First-principles data

r2SCAN shifted to the HSE06 gap predicts that monoclinic YS2 [C2/m, monoclinic] has an E_onset (direct absorption, α = 1/μm) of 3.24 eV, a calculated absorption onset energy minus bandgap of 0.38 eV, an E_onset (direct absorption, α = 10/μm) of 3.59 eV, a direct-transition absorption coefficient α(589 nm) of 0.00 per μm and a theoretical maximum power conversion efficiency of a 0.5 μm thick solar cell from direct absorption of 2.4 %. r2SCAN shifted to the HSE06 gap predicts that triclinic K3Sb4O13B [P-1, triclinic] has an E_onset (direct absorption, α = 1/μm) of 4.74 eV, a calculated absorption onset energy minus bandgap of 0.78 eV, an E_onset (direct absorption, α = 10/μm) of 5.41 eV, a direct-transition absorption coefficient α(589 nm) of 0.00 per μm and a theoretical maximum power conversion efficiency of a 0.5 μm thick solar cell from direct absorption of 0.0 %. r2SCAN+U shifted to the HSE06 gap predicts that Li3Al2VO6 [C2/m] has an E_onset (direct absorption, α = 1/μm) of 3.43 eV, a calculated absorption onset energy minus bandgap of 0.24 eV, an E_onset (direct absorption, α = 10/μm) of 5.76 eV, a direct-transition absorption coefficient α(589 nm) of 0.00 per μm and a theoretical maximum power conversion efficiency of a 0.5 μm thick solar cell from direct absorption of 0.5 %. r2SCAN+rVV10 shifted to the HSE06 gap predicts that monoclinic C9H6CrO3 [P21/m, monoclinic] has an E_onset (direct absorption, α = 1/μm) of 4.24 eV, a calculated absorption onset energy minus bandgap of 0.06 eV, an E_onset (direct absorption, α = 10/μm) of 4.30 eV, a direct-transition absorption coefficient α(589 nm) of 0.00 per μm and a theoretical maximum power conversion efficiency of a 0.5 μm thick solar cell from direct absorption of 0.0 %. r2SCAN+rVV10 shifted to the HSE06 gap predicts that KScGe2Cl8 [P-1] has an E_onset (direct absorption, α = 1/μm) of 4.37 eV, a calculated absorption onset energy minus bandgap of 0.16 eV, an E_onset (direct absorption, α = 10/μm) of 4.45 eV, a direct-transition absorption coefficient α(589 nm) of 0.00 per μm and a theoretical maximum power conversion efficiency of a 0.5 μm thick solar cell from direct absorption of 0.0 %. r2SCAN shifted to the HSE06 gap predicts that monoclinic AgRb3Cs4F8 [C2/m, monoclinic] has an E_onset (direct absorption, α = 1/μm) of 6.85 eV, a calculated absorption onset energy minus bandgap of 1.72 eV, an E_onset (direct absorption, α = 10/μm) of 7.33 eV, a direct-transition absorption coefficient α(589 nm) of 0.00 per μm and a theoretical maximum power conversion efficiency of a 0.5 μm thick solar cell from direct absorption of 0.0 %. r2SCAN shifted to the HSE06 gap gives monoclinic TaGaO4 [C2/m, monoclinic] an E_onset (direct absorption, α = 1/μm) of 5.68 eV, a calculated absorption onset energy minus bandgap of 0.26 eV, an E_onset (direct absorption, α = 10/μm) of 6.21 eV, a direct-transition absorption coefficient α(589 nm) of 0.00 per μm and a theoretical maximum power conversion efficiency of a 0.5 μm thick solar cell from direct absorption of 0.0 %. r2SCAN+rVV10 shifted to the HSE06 gap predicts that monoclinic Rb2ThS4H2 [C2/m, monoclinic] has an E_onset (direct absorption, α = 1/μm) of 3.83 eV, a calculated absorption onset energy minus bandgap of 0.39 eV, an E_onset (direct absorption, α = 10/μm) of 4.00 eV, a direct-transition absorption coefficient α(589 nm) of 0.00 per μm and a theoretical maximum power conversion efficiency of a 0.5 μm thick solar cell from direct absorption of 0.3 %.